DFT results

r2SCAN gives HfV₂Ta₆C₆ (Immm) a d_max from Hf to its first coordination shell of 2.210 Å.